RbRhTe2 (P63/mmc) | HSE06 hybrid DFT | calculated minimum direct band gap: 1.36 eV | bandgap calculated with spin–orbit coupling (SOC): 0.66 eV
Ag2CdSiTeS3 (Cm), conduction electrons | HSE06 + spin-orbit coupling | Seebeck coefficient α for a doping density of 1e+18/cm³ at 900 K: -436 μV K⁻¹ | Seebeck coefficient α for a doping density of 1e+19/cm³ at 900 K: -244 μV K⁻¹ | Seebeck coefficient α for a doping density of 1e+20/cm³ at 900 K: -94 μV K⁻¹
LaRh2Si2N(101) slab (I4/mmm), terminated by a half layer of La over Rh | r2SCAN meta-GGA | surface energy per unit area: 1.76 J m-2
Ba2ScPd4Sn3 (P-4m2) | r2SCAN meta-GGA | formation energy from the elements: -0.77 eV atom⁻¹
ZnGa2S4 (P-42m), zinc on the gallium site | HSE06 hybrid DFT (remark: further charges may be stable) | acceptor ionization energy (−/0): 0.43 eV | (−/0) charge transition level below the CBM: 2.75 eV
RhCuSn4 (I4/mcm) | r2SCAN meta-GGA | zz component of the Rh electric-field-gradient tensor in its principal axis system: -1.63 ×10²¹ V/m² | EFG asymmetry parameter η at the Rh site: 0.00 | zz component of the Cu electric-field-gradient tensor in its principal axis system: -3.74 ×10²¹ V/m² | EFG asymmetry parameter η at the Cu site: 0.00 | size of the Cu NMR quadrupolar coupling CQ: 19.9 MHz | max. NQR freq. (Cu): 9.96 MHz
Ba4Hf3S10 (I4/mmm), holes | HSE06 + spin-orbit coupling | max. power factor/τ (T = 300 K): 15 ×10¹⁰ W/(m K² s) | max. power factor/τ (T = 600 K): 29 ×10¹⁰ W/(m K² s) | max. power factor/τ (T = 900 K): 43 ×10¹⁰ W/(m K² s)
CsCuInP6O18 (P-1) | r²SCAN+U | calculated minimum direct band gap: 2.83 eV
La3AlCrS7(100) slab (P21), terminated by La over LaS2, from the bulk band edges | HSE06 hybrid DFT | conduction band minimum below the vacuum level: 1.74 eV
a-Zr33.33O66.67, aluminum interstitial defect, mean across sites | HSE06 hybrid DFT (remark: this method failed its lab check; a learned potential made the glass) | (+/2+) charge transition level above the VBM: 3.98 eV | (+/2+) charge transition level below the CBM: 1.22 eV | (+/3+) charge transition level above the VBM: 4.15 eV | (+/3+) charge transition level below the CBM: 1.06 eV
ScCo2Sb (Fm-3m) | r2SCAN meta-GGA | reflectance (λ = 450 nm): 47 % | reflectance (λ = 550 nm): 57 % | reflectance (λ = 633 nm): 52 % | reflectance (λ = 650 nm): 51 %
V15Rh (Pm-3m) | r2SCAN meta-GGA | free-carrier plasma energy without interband screening: 6.11 eV | position of the lowest plasmon resonance: 10.45 eV | plasmonic FOM (−Re ε/Im ε) at 633 nm: 0.02 | percentage of solar radiation absorbed by an opaque slab: 36 % | T_lum (film thickness 10 nm): 19 % | interband ε2 averaged over 800–2500 nm: 30
MgBeF4 (Cmcm) | r2SCAN meta-GGA | shear modulus of elasticity: 41 GPa | Young's modulus: 100 GPa
Mo4Pt3Ag (Cmm2) | EAM (force field) (remark: without LO-TO splitting) | highest optical phonon frequency at Γ: 197 cm-1
RbMn(O2)Cl3 (Pcca) | r²SCAN+U+rVV10 | crystallographic density Dx: 2.86 g/cm^3
Ga4TiO8 (C2/m), electrons | HSE06 + spin-orbit coupling | Seebeck coefficient α for a doping density of 1e+18/cm³ at 900 K: -733 μV K⁻¹ | Seebeck coefficient α for a doping density of 1e+19/cm³ at 900 K: -534 μV K⁻¹ | Seebeck coefficient α for a doping density of 1e+20/cm³ at 900 K: -336 μV K⁻¹ | Seebeck coefficient α for a doping density of 1e+21/cm³ at 900 K: -136 μV K⁻¹